{"compound": "tantalum tungsten telluride Ta2WTe6", "space_group": "C2/m, monoclinic", "method": "r2SCAN+rVV10", "Ta 5d PDOS per atom integrated over occupied states": 4.1, "tantalum 5d band centre (filled states only, Fermi level at zero) [eV]": -2.69, "W 5d PDOS per atom integrated over occupied states": 5.2, "tungsten 5d band centre (filled states only, Fermi level at zero) [eV]": -2.43, "Te 5s PDOS per atom integrated over occupied states": 1.8, "tellurium 5s band centre (filled states only, Fermi level at zero) [eV]": -11.46}
{"compound": "Ca11Pd4Ag9", "space_group": "Cmmm", "method": "DFT-r2SCAN", "Pd 4d PDOS per atom integrated over occupied states": 9.7, "palladium 4d band centre (filled states only, Fermi level at zero) [eV]": -2.92, "Ag 4d PDOS per atom integrated over occupied states": 9.9, "silver 4d band centre (filled states only, Fermi level at zero) [eV]": -4.92}
{"compound": "WPt2Cu", "space_group": "P4/mmm", "method": "DFT-r2SCAN", "W 5d PDOS per atom integrated over occupied states": 4.9, "tungsten 5d band centre (filled states only, Fermi level at zero) [eV]": -3.42, "Pt 5d PDOS per atom integrated over occupied states": 8.9, "platinum 5d band centre (filled states only, Fermi level at zero) [eV]": -4.10, "Cu 3d PDOS per atom integrated over occupied states": 9.7, "copper 3d band centre (filled states only, Fermi level at zero) [eV]": -2.42}
{"compound": "La2AuAl3", "space_group": "Fmmm", "method": "DFT-r2SCAN", "Al 3p PDOS per atom integrated over occupied states": 2.3, "aluminum 3p band centre (filled states only, Fermi level at zero) [eV]": -2.00}
{"compound": "KSbPo2", "space_group": "C2/c, monoclinic", "method": "r2SCAN+rVV10", "Po 6p PDOS per atom integrated over occupied states": 4.5, "occupied Po 6p band centre relative to the VBM [eV]": -1.55}
{"compound": "rubidium barium neptunium sulfide RbBaNpS4", "space_group": "I4mm, tetragonal", "method": "r2SCAN+rVV10", "Rb 4p PDOS per atom integrated over occupied states": 6.0, "occupied Rb 4p band centre relative to the VBM [eV]": -10.23, "Ba 5p PDOS per atom integrated over occupied states": 6.0, "occupied Ba 5p band centre relative to the VBM [eV]": -12.87, "Np 6d PDOS per atom integrated over occupied states": 2.7, "Np 5f PDOS per atom integrated over occupied states": 3.9}
{"compound": "intermetallic La6Ag3Au", "space_group": "P21/m, monoclinic", "method": "DFT-r2SCAN", "La 5d PDOS per atom integrated over occupied states": 2.3, "lanthanum 5d band centre (filled states only, Fermi level at zero) [eV]": -1.43, "La 4f PDOS per atom integrated over occupied states": 0.1, "lanthanum 4f band centre (filled states only, Fermi level at zero) [eV]": -1.46, "Ag 4d PDOS per atom integrated over occupied states": 9.7, "silver 4d band centre (filled states only, Fermi level at zero) [eV]": -5.22}
{"compound": "Mn2Zn6Ga", "space_group": "Fmmm", "method": "DFT-r2SCAN", "Ga 4p PDOS per atom integrated over occupied states": 3.3, "gallium 4p band centre (filled states only, Fermi level at zero) [eV]": -3.92}